Crystal & Symmetry & Functional & Result \\
\hline
AuAg$_{2}$Cl$_{3}$ & P$\bar{3}$m1, trigonal & PBE+D3 & volume of the conventional unit cell 126.9 Å³; number of atoms in the cell 6 \\
PbZr$_{2}$P & P6$_{3}$/mmc, hexagonal & PET-OMat-S (machine-learned potential) & volume of the conventional unit cell 175.3 Å³; number of formula units Z 2 \\
K$_{3}$SbSe$_{3}$ & P2$_{1}$3, cubic & r2SCAN+rVV10 & cell volume (Z = 4) 915.6 Å³; volume per atom 32.70 Å³ \\
RhRuY$_{2}$ & Fm$\bar{3}$m, cubic & r²SCAN & cell volume V 314.9 Å³; number of atoms in the cell 16 \\
Be$_{2}$AuRu & Fm$\bar{3}$m, cubic & r²SCAN & conventional cell volume (Z = 4) 180.6 Å³ \\
NbTiN$_{2}$ & R$\bar{3}$m, rhombohedral & GGA-PBE & volume of the conventional unit cell (hexagonal axes) 122.3 Å³; number of atoms in the cell 12; volume per atom 10.19 Å³ \\
AgRb$_{5}$Te$_{3}$ & P$\bar{6}$2m, hexagonal & r²SCAN & conventional cell volume (9 atoms) 442.7 Å³ \\
CdIrAl2 & Cmcm & r²SCAN & volume of the conventional unit cell 277.7 Å³; number of formula units Z 4 \\
NaYS2 & R-3m & r²SCAN & unit cell volume (hexagonal axes) 270.8 Å³; number of atoms in the cell 12 \\
sulphotsumoite (Bi$_{3}$Te$_{2}$S) & - & r²SCAN & cell volume V 403.8 Å³; number of atoms in the cell 12 \\
Al$_{2}$Cd$_{3}$Se$_{6}$ & R3, rhombohedral & r²SCAN & conventional cell volume (hexagonal axes) 915.6 Å³; number of atoms in the cell 33 \\
β1-Ni$_{3}$Si & - & BEEF-vdW & cell volume (4 atoms) 43.46 Å³ \\